Calculated properties

We ran DFT (r2SCAN) on the (001) surface of HfAgZn (space group P4/nmm) (10.7 Å film) and found that its surface energy per unit area is 2.5 J m⁻².
When neutral V_Nb in Nb3LiO8 (space group #14) is calculated with DFT (r2SCAN), the M_tot(with vacancy) − M_tot(pristine) is 1 μ_B.
We ran HSE06 with spin–orbit coupling on electrons in GaGeSe (space group R-3m) and found that its maximum power factor per unit relaxation time (PF/τ) for Seebeck magnitudes ≥ 100 μV/K at 300 K is 1.3 ×10¹⁰ W/(m K² s).
When HfMn2Ba3O9 (space group #194) (at 600 K) is calculated with r²SCAN+U, the frequency below which phonons contribute 50% of κL in 100 nm grains is 71 1/cm and the frequency below which phonons contribute 90% of κL in 100 nm grains is 301 1/cm.
We ran DFT (r2SCAN) on a (100)-oriented zircon-type YAsO4 surface (top layer O, then YAsO2, from the bulk band edges) and found that its valence band maximum below the vacuum level is 8.2 eV.
When Mn3GeC (space group #140) is calculated with DFT (r2SCAN), the D(EF) is 0.31 per eV per atom.
We ran HSE06 with spin–orbit coupling on electrons in BaLaAgTeS2 (space group Cmcm) and found that its maximum PF/τ at 300 K is 5.2 ×10¹⁰ W/(m K² s), its maximum PF/τ at 600 K is 13 ×10¹⁰ W/(m K² s) and its maximum PF/τ at 900 K is 21 ×10¹⁰ W/(m K² s).
When Ti3TaN (space group C2/m) is calculated with DFT (r2SCAN), the formation enthalpy is -0.8 eV atom⁻¹.
When Rh4FeTi3 (space group #12) is calculated with DFT (r2SCAN), the (ρλ)_max (worst transport axis) is 25.6 ×10⁻¹⁶ Ω m² and the degree of spin polarization of the current is 30 %.
We ran hybrid DFT (HSE06) on PtNiS4 (space group #12) and found that its theoretical monolayer band gap is 1.32 eV.
We ran DFT (r2SCAN) on TiRhCuZn (space group F-43m) and found that its average Bader volume per Ti atom is 9.6 Å3, its average Bader volume per Rh atom is 19.2 Å3, its average Bader volume per Cu atom is 13.7 Å3 and its average Bader volume per Zn atom is 12.2 Å3.
When Y2In3N5 (space group P63/mmc) is calculated with DFT (r2SCAN), the formation enthalpy is -0.7 eV atom⁻¹.
When valence-band holes in Ti3PtS8 (space group #166) is calculated with HSE06 with spin–orbit coupling, the 600 K Seebeck coefficient when doped to 1e+18 carriers per cubic centimeter is 575 μV/K, the 600 K Seebeck coefficient when doped to 1e+19 carriers per cubic centimeter is 383 μV/K, the 600 K Seebeck coefficient when doped to 1e+20 carriers per cubic centimeter is 206 μV/K and the 600 K Seebeck coefficient when doped to 1e+21 carriers per cubic centimeter is 69 μV/K.
When InMg11Y (space group #12) is calculated with DFT (r2SCAN), the formation enthalpy is -0.1 eV atom⁻¹.
When InIrTb (space group #189) is calculated with r²SCAN+rVV10, the formation enthalpy is -0.8 eV atom⁻¹.
When IrPdAg2F8 (space group #2) is calculated with DFT (r2SCAN), the formation enthalpy is -1.4 eV atom⁻¹.
When HgPdLa (space group #189) is calculated with DFT (r2SCAN), the average Bader charge of La is 1.51 e, the average Bader charge of Pd is -0.91 e and the average Bader charge of Hg is -0.59 e.
We ran DFT (r2SCAN) on a (110)-oriented ordered Mg0.2Cd0.8O surface (space group #82) (top layer half a plane of O, then Cd and O) and found that its direction-averaged surface stress (tensile positive) is 0.4 N/m.
We ran DFT (r2SCAN) on Zr3MgY2N6 (space group #12) and found that its average Bader charge of Y is 1.85 e, its average Bader charge of Mg is 1.72 e, its average Bader charge of Zr is 2.16 e and its average Bader charge of N is -1.99 e.
We ran r²SCAN+rVV10 on PuURb2S4 (space group #10) and found that its orbital-resolved DOS at EF for U 6d (eV⁻¹ per U atom) is 0.12, its orbital-resolved DOS at EF for U 5f (eV⁻¹ per U atom) is 0.81, its orbital-resolved DOS at EF for Pu 6d (eV⁻¹ per Pu atom) is 0.047, its orbital-resolved DOS at EF for Pu 5f (eV⁻¹ per Pu atom) is 1.51 and its orbital-resolved DOS at EF for S 3p (eV⁻¹ per S atom) is 0.026.
When C5H3NO3S (space group #33) is calculated with hybrid DFT (HSE06), the theoretical min. direct gap is 3.19 eV and the theoretical band gap with SOC is 3.15 eV.
When a CaF2(110) (Fm-3m)/NdGaO3(100) (Pnma) junction is calculated with r²SCAN+rVV10 with HSE06 band edges (remark: 4f levels left out), the valence band offset ΔEv (positive if lower in NdGaO3) is -2.29 eV and the conduction band offset ΔEc (positive if lower in NdGaO3) is 1.53 eV.
When the 237Np Mössbauer spectrum of NpBi2Rb2S6 (space group #12) is calculated with r²SCAN+rVV10, the Np IS vs. NpAl2 is -5 mm/s.
When Fe3Sb (space group #225) is calculated with DFT (r2SCAN) (remark: metallic, and in good metals electrons carry most of the heat), the ratio of bulk modulus to shear modulus is 3.52, the longitudinal sound velocity is 4.55 km/s, the transverse acoustic velocity is 2.06 km/s, the average acoustic velocity is 2.33 km/s, the TD is 291 K and the minimum phonon thermal conductivity is 0.85 W m⁻¹ K⁻¹.
When Sc3RuIn3Ge2 (space group P-62m) is calculated with DFT (r2SCAN), the mean imaginary part of the interband dielectric function from 800 to 2500 nm is 19.
When CdZn7Se8 (space group F-43m) is calculated with DFT (r2SCAN), the slope of Eg(T) at T = 300 K is -0.37 meV/K, the zero-point renormalisation (ZPR) of Eg is -77 meV, the total bandgap shift (zero-point + thermal) at 300 K is -155 meV, the temperature-induced bandgap shift from 0 K to 300 K is -78 meV and the mean ε∞ is 6.40.
We ran DFT (PBEsol) on ordered ZnS0.75Se0.25 (space group #115) (at 4 GPa) and found that its average volume per atom is 19 Å^3/atom.
When wurtzite ZnO (space group P63mc) (-0.75% biaxial strain in the (10-10) plane) is calculated with DFT (PBEsol), the lowest zone-centre optic mode frequency (negative when imaginary) is 87.00 1/cm, the κl,avg (300 K) is 45.64 W m⁻¹ K⁻¹, the lattice thermal conductivity perpendicular to the c axis at 300 K is 43.71 W m⁻¹ K⁻¹, the c-axis κ_lat at 300 K is 49.51 W m⁻¹ K⁻¹ and the direction-averaged lattice contribution to the thermal conductivity at 300 K with every element isotopically pure is 50.56 W m⁻¹ K⁻¹. In the lab, unstrained ZnO (P63mc) shows a thermal conductivity of 54 W/(m K) (single crystal, along c, 300 K). In the lab, unstrained ZnO (wurtzite, P63mc) shows a thermal conductivity of 0.54 W/(cm K), or 54 W/(m K) (approximate value) and a thermal conductivity of 60 W/(m K) (in the basal plane).
We ran HSE12s on Au3Pt (space group #25) and found that its theoretical band gap is 0.0 eV.
When hexagonal Laves phase Os2Y is calculated with DFT-LDA, the DOS within ~0.4 eV of EF is 0.940 states/eV per atom.
When Y4ZnSe3 (space group I4/mmm) is calculated with DFT (r2SCAN), the hyperbolic bandwidth is 0.00 eV, the chroma is 4, the CIELAB lightness is 68, the CIELAB red–green component is 1, the b* color value (+ yellow, − blue) is 4 and the minimum principal-axis plasma energy ħω_p,min is 2.36 eV.
We ran DFT (PBEsol) on AuAg5 (space group P4/mmm) and found that its theoretical band gap is 0.0 eV.